Computed values

GaNiTi2 (P4/mmm) by PBEsol+DMFT → electronic heat capacity coefficient γ 10.372 mJ/(mol K²)
PtNiSi2 (P2_1/m) by DFT (r2SCAN) → isochoric heat capacity (50 K) 18.8 J/(mol K), isochoric heat capacity (100 K) 47.6 J/(mol K), isochoric heat capacity (200 K) 78.0 J/(mol K), isochoric heat capacity (298 K) 88.8 J/(mol K), isochoric heat capacity (600 K) 96.8 J/(mol K), isochoric heat capacity (1000 K) 98.8 J/(mol K)
GaMg5Y6 (Cmmm) by DFT (r2SCAN) → energy above hull 19 meV/atom, cohesive energy 3.22 eV/atom, states at Fermi level 1.01 per eV per atom, unenhanced Sommerfeld coefficient 28.7 mJ/(mol K²), density 3.76 g/cm³
Ta8CoPd3 (P4/mmm) by PBEsol+DMFT → electronic heat capacity coefficient γ 28.07 mJ/(mol K²)
Mn2Ni3Si3 (P21/m) by PET-OMat, harmonic, at constant volume, on a structure that the potential relaxed and DFT didn't → harmonic heat capacity at 298 K by a learned potential 175.2 J/(mol K)
ordered Hf0.5Zr0.5GeO4 (I-4) by PET-OMAD-S (machine-learned potential) → mean linear thermal expansion coefficient at 300 K 4.906 10⁻⁶/K, mean Grüneisen parameter at 300 K 1.109, heat capacity at constant pressure at 300 K 109.56 J/(mol K), entropy at 298.15 K 99.96 J/(mol K)
orthorhombic calcium hafnium oxide (CaHfO3) by first-order quasi-harmonic phonons in HSE06 (with r2SCAN's k-mesh correction) → mean linear thermal expansion at 300 K by HSE06 8.1 10⁻⁶/K, mean linear thermal expansion from 300 to 1000 K by HSE06 9.3 10⁻⁶/K, mean Grüneisen parameter at 300 K by HSE06 1.53, thermal pressure coefficient at 300 K by HSE06 3.98 MPa/K, Reuss bulk modulus at 300 K by HSE06 162.0 GPa, heat capacity at constant pressure at 300 K by HSE06 101.5 J/(mol K); vs measured: linear thermal expansion coefficient = 7 10⁻⁶/K (283 to 1573 K)
KSn4P3O12 (R3c) by DFT (r2SCAN) → isochoric heat capacity (50 K) 96 J/(mol K), isochoric heat capacity (100 K) 184 J/(mol K), isochoric heat capacity (200 K) 288 J/(mol K), isochoric heat capacity (298 K) 352 J/(mol K), isochoric heat capacity (600 K) 442 J/(mol K), isochoric heat capacity (1000 K) 476 J/(mol K)
InMn2N (P6_3/mmc) by PBEsol+DMFT (remark: not the ground state) → electronic heat capacity coefficient γ 18.200 mJ/(mol K²)
La2Rh3Sn5 (Cmc21) by DFT (r2SCAN) → energy above hull 13 meV/atom, cohesive energy 4.82 eV/atom, states at Fermi level 0.52 per eV per atom, unenhanced Sommerfeld coefficient 12.3 mJ/(mol K²), density 8.79 g/cm³, formation energy with spin-orbit coupling -0.773 eV/atom
MnSr3N3 (P6_3/m), -0.5% (0001) biaxial strain by PBEsol+DMFT → electronic heat capacity coefficient γ 48.930 mJ/(mol K²)
Hf4S5 (Cm) by PET-MAD, harmonic, on a structure that the potential relaxed and DFT didn't → ratio of the lowest phonon gap's upper edge to its lower (1 if there is no gap) by a learned potential 1.62, zero-point energy by a learned potential 41.3 meV per atom, vibrational entropy at 298 K by a learned potential 252.0 J/(mol K)
Co4Tm3Ge13 (Pm-3n) by DFT (r2SCAN) → energy above hull 66 meV/atom, states at Fermi level 0.29 per eV per atom, unenhanced Sommerfeld coefficient 13.8 mJ/(mol K²), density 8.59 g/cm³
Ni3Fe2Mn2 (R3m), 15 GPa by PBEsol+DMFT → electronic heat capacity coefficient γ 55.601 mJ/(mol K²)
Hf2VC2N (Imm2), on the lattice of Hf2NbC2N by PBEsol+DMFT → electronic heat capacity coefficient γ 9.168 mJ/(mol K²)
Sr8Sb5S (I-4) by r2SCAN+rVV10 → energy above hull 41 meV/atom, cohesive energy 3.72 eV/atom, states at Fermi level 0.52 per eV per atom, unenhanced Sommerfeld coefficient 17.2 mJ/(mol K²), density 4.69 g/cm³, formation energy with spin-orbit coupling -1.398 eV/atom
TaNbCo8Cu2 (P-4m2), 1 + 1 superlattice by PBEsol+DMFT → electronic heat capacity coefficient γ 85.50 mJ/(mol K²)
(Al2O3)0.271(ZrO2)0.542(Ga2O3)0.118(TiO2)0.069 glass by r2SCAN+rVV10 (remark: a learned potential made the glass) → vibrational entropy at 300 K 2.01 k_B per atom, zero-point energy 77.3 meV/atom
BaHfSe3 (P-1) by r2SCAN+rVV10 → vibrational entropy (50 K) 46.5 J/(mol K), vibrational entropy (100 K) 102.5 J/(mol K), vibrational entropy (200 K) 178.0 J/(mol K), vibrational entropy (298 K) 225.0 J/(mol K), vibrational entropy (600 K) 311.0 J/(mol K), vibrational entropy (1000 K) 374.5 J/(mol K)
ordered Zr0.5Ti0.5Ir3 (Fm-3m), under uniaxial strain of -1.6% in the [001] direction by PBEsol+DMFT → electronic heat capacity coefficient γ 6.080 mJ/(mol K²)
CrON (C2/m) by DFT (r2SCAN) → isochoric heat capacity (50 K) 1.5 J/(mol K), isochoric heat capacity (100 K) 10.5 J/(mol K), isochoric heat capacity (200 K) 33.3 J/(mol K), isochoric heat capacity (298 K) 48.6 J/(mol K), isochoric heat capacity (600 K) 66.0 J/(mol K), isochoric heat capacity (1000 K) 71.4 J/(mol K)
La4PtSn8 (Pmm2) by DFT (r2SCAN) → energy above hull 22 meV/atom, cohesive energy 4.43 eV/atom, states at Fermi level 0.36 per eV per atom, unenhanced Sommerfeld coefficient 10.9 mJ/(mol K²), density 7.57 g/cm³, formation energy with spin-orbit coupling -0.773 eV/atom
PtNi2Al4 (R-3m) by PBEsol+DMFT → electronic heat capacity coefficient γ 7.014 mJ/(mol K²)
NbTiB4 (Pmmm), (1,1) superlattice by PBEsol+DMFT → electronic heat capacity coefficient γ 3.906 mJ/(mol K²)
Sc3Rh4Zn (R-3m) by DFT (r2SCAN) → energy above hull 5 meV/atom, cohesive energy 5.38 eV/atom, states at Fermi level 0.27 per eV per atom, unenhanced Sommerfeld coefficient 5.04 mJ/(mol K²), density 8.13 g/cm³
WFe2Pt3 (P4/mmm) by DFT (r2SCAN) → energy above hull 17 meV/atom, cohesive energy 6.02 eV/atom, states at Fermi level 0.47 per eV per atom, unenhanced Sommerfeld coefficient 6.60 mJ/(mol K²), density 16.98 g/cm³, formation energy with spin-orbit coupling -0.282 eV/atom
Pt6MnTi5 (Immm) by DFT (r2SCAN) → energy above hull 19 meV/atom, cohesive energy 6.01 eV/atom, states at Fermi level 0.53 per eV per atom, unenhanced Sommerfeld coefficient 15.1 mJ/(mol K²), density 13.31 g/cm³, formation energy with spin-orbit coupling -0.935 eV/atom
Ca4Ag5Si3 (Cm) by DFT (r2SCAN) → energy above hull 8 meV/atom, cohesive energy 3.45 eV/atom, states at Fermi level 0.34 per eV per atom, unenhanced Sommerfeld coefficient 9.7 mJ/(mol K²), density 5.12 g/cm³
Sc2Co3Al, (10-10) film, about 9 Å thick (on the ordered crystal's own axes), with Ni for the outermost Co by PBEsol+DMFT → electronic heat capacity coefficient γ 18.444 mJ/(mol K²)
C2H10N2O12S4Zn3 (C2/c) by r2SCAN+rVV10 → isochoric heat capacity (50 K) 102 J/(mol K), isochoric heat capacity (100 K) 211 J/(mol K), isochoric heat capacity (200 K) 340 J/(mol K), isochoric heat capacity (298 K) 429 J/(mol K), isochoric heat capacity (600 K) 594 J/(mol K), isochoric heat capacity (1000 K) 693 J/(mol K)
IrRh2Al4 (Cmmm) by PBEsol+DMFT → electronic heat capacity coefficient γ 6.594 mJ/(mol K²)
Zn2RuY3 (Cmmm) by DFT (r2SCAN) → energy above hull 0.0 meV/atom, cohesive energy 4.00 eV/atom, states at Fermi level 0.61 per eV per atom, unenhanced Sommerfeld coefficient 8.64 mJ/(mol K²), density 6.39 g/cm³